First-principles data

Sn [P63/mmc] | DFT (PBEsol) | cell volume V (8 atoms): 279.2 Å³
B2NP [Cm] | PBE+D3(BJ) | cell volume V (Z = 2): 76.49 Å³ | volume per atom: 9.561 Å³
GeNbSi2C3Sn [Cm] | DFT (PBEsol) | cell volume V (Z = 2): 241.8 Å³
Sr4Al6O12Te [I-43m] | r2SCAN meta-GGA | cell volume V (46 atoms): 828.0 Å³
Cu8GaGe2 [Immm] | r2SCAN meta-GGA | cell volume V (Z = 2): 283.2 Å³ | volume per atom: 12.87 Å³
Gd2Ge2O7 [C2/m] | DFT (PBEsol) | cell volume V: 317.3 Å³ | number of formula units Z: 2
NdOs4B4 [P4_2/n] | DFT (PBE) | cell volume V: 232.6 Å³ | number of atoms in the cell: 18 | volume per atom: 12.92 Å³
orthorhombic Ag3Sn | DFT (PBEsol) | cell volume V (8 atoms): 145.3 Å³ | volume per atom: 18.16 Å³
SrCuSb [P4/nmm] | SevenNet-l3i5 (machine-learned potential) | cell volume V: 157.8 Å³ | number of atoms in the cell: 6
MoSTe [F-43m] | r2SCAN meta-GGA | cell volume V (Z = 16): 1092 Å³
TiAl3-type TlPd3 [I4/mmm] | PET-OMAD-S (machine-learned potential) | cell volume V: 128.6 Å³ | number of formula units Z: 2 | volume per atom: 16.08 Å³
NbIr3Ga2 [P4/mmm] | r2SCAN meta-GGA | cell volume V: 86.76 Å³ | number of formula units Z: 1
Ba2LaNbO6 [C2/m] | SevenNet-0 (machine-learned potential) | cell volume V (Z = 2): 333.7 Å³
ThMnCoSn2 [P4/nmm] | r2SCAN meta-GGA | cell volume V: 211.0 Å³ | number of formula units Z: 2
Ga6AlN3As4 [R3m] | DFT (PBEsol) | cell volume V (hexagonal axes): 735.2 Å³ | number of formula units Z: 3
TaVPd2 [P4mm] | rev-vdW-DF2 | cell volume V (Z = 1): 61.15 Å³
Nd4HgS2 [Cmcm] | r2SCAN meta-GGA | cell volume V: 780.1 Å³ | number of formula units Z: 4
ordered In0.8Al0.2P0.4Sb0.6 [Imm2] | SOGGA | cell volume V: 583.9 Å³ | number of atoms in the cell: 20
HfCuGa2 [P4/mmm] | PET-OMAD-S (machine-learned potential) | cell volume V: 61.49 Å³ | number of formula units Z: 1
TiH [Fm-3m] | r2SCAN meta-GGA | cell volume V (Z = 32): 638.7 Å³
Mo2WPt12 [I4/m] | r2SCAN meta-GGA | cell volume V (Z = 2): 457.4 Å³ | volume per atom: 15.25 Å³
FePd [R-3m] | MEAM (force field) | cell volume V (hexagonal axes, 6 atoms): 82.11 Å³
Na2InTiS4 [P2/m] | r2SCAN meta-GGA | cell volume V (Z = 1): 160.0 Å³
Hf4MnPd3 [P4/mmm] | BEEF-vdW | cell volume V: 142.4 Å³ | number of atoms in the cell: 8